| compound | space group | system | theory | result | expt. |
|---|---|---|---|---|---|
| PtCrO4 | I41md | - | r²SCAN | volume 10.2 Å³ per atom | - |
| MgSiSr | Pnma, orthorhombic | P-for-Si substitution, in the growth environment that most promotes this defect | r2SCAN with HSE06 band edges | formation energy with Fermi level in mid gap 0.31 eV | - |
| NiS | P-3m1 | no spin | r2SCAN+rVV10 | formation energy -0.39 eV per atom | NiS (millerite, R3m): formation enthalpy = -82 kJ/mol (298.15 K) |
| KLiMgS2 | I-4m2, tetragonal | - | r²SCAN | energy above hull 0.0 meV/atom; cohesive energy 3.57 eV/atom; density 2.01 g/cm³ | - |
| Au3Ca8Rh2 | Cmmm, orthorhombic | - | r²SCAN | width of hyperbolic range 0.00 eV; mean interband ε2 from 800 to 2500 nm 36 | - |
| Br6InRbZn2 | C2/c, monoclinic | - | r2SCAN+rVV10 | quadrupole coupling size (Zn) 9.70 MHz; highest NQR line (Zn) 2.76 MHz; field gradient Vzz (In) -4.96 ×10²¹ V/m²; field gradient's asymmetry (In) 0.56; quadrupole coupling size (In) 92.6 MHz; highest NQR line (In) 15.0 MHz | - |
| LaZr2Sn | Cmcm | - | r²SCAN | magnetisation 0.054 T; spin polarisation at Fermi level 8 % | - |
| P21/c Pd7Se2(001) on F-43m AlSb(100) | - | - | r2SCAN+rVV10 | shortest distance across 2.42 Å; interface dipole 0.189 eV | - |